First-principles data

Compound, Symmetry, Method, Remark, Result
Cs₂AgLuF₆, Fm3̄m, r2SCAN with spin–orbit coupling, -, spin splitting of the valence band 0.00 meV; valence-band spin-splitting constant 0.00 eV Å; magnitude of the conduction-band spin splitting 0.00 meV; SOC-induced spin-splitting parameter α (conduction band) 0.00 eV Å
film of LaRh(010) [Cmcm] on NaHF₂(011̄2) [R3̄m], -, r2SCAN+rVV10, this method failed a lab check: work of separation, interfacial work of separation 0.40 J m⁻²
CaMg(TeO₃)₂, P2₁/c, r2SCAN, -, formation energy per atom -2.0 eV/atom
La₂ScPd₄Ga₃, P4̄m2, r2SCAN, -, modulus of the scandium nuclear quadrupole coupling e²Qq/h 16.6 MHz; highest NQR transition frequency for Sc 3.56 MHz
YRhBi, Pnma, r2SCAN, -, R(450 nm) 43 %; R(550 nm) 42 %; R(633 nm) 43 %; R(650 nm) 43 %
MgPbSn2S3Se, Pm, PET-OMAD-S (machine-learned potential), -, lowest q = 0 optical phonon frequency ν_opt (minus sign if imaginary) 34.97 cm⁻¹
"CdSnAs₂(100) [I4̄2d]/InGaAs₂(001) [P4̄m2] [zincblende (100)], fit 4", -, HSE06, not checked against measurements, VBO (film relative to the substrate) 0.00 eV; CBO (film relative to the substrate) -0.40 eV
BaRhZn₂Ge, P4/mmm, r2SCAN, -, modulus of the germanium nuclear quadrupole coupling e²Qq/h 99.2 MHz; highest NQR transition frequency for Ge 16.5 MHz
LaMgTe₂, Amm2, r2SCAN+rVV10, -, C11 85.1 GPa; C12 38.4 GPa; C13 40.7 GPa; C22 102 GPa; C23 23.3 GPa; C33 49.2 GPa
KPrO₂(0001) [R3̄m]/Zn₂SnO₄(101) [Imma] [spinel (111)], -, r2SCAN+rVV10 with HSE06 band edges, 4f levels left out, VBO (film relative to the substrate) 1.26 eV; CBO (film relative to the substrate) 3.47 eV
La₃SnS₆, Cmc2₁, r2SCAN+rVV10, -, total DOS at the Fermi energy calculated with SOC 0.12 per eV per atom
Rb2ReBr2Cl4, I4/mmm, r2SCAN+rVV10, -, formation energy per atom -1.5 eV/atom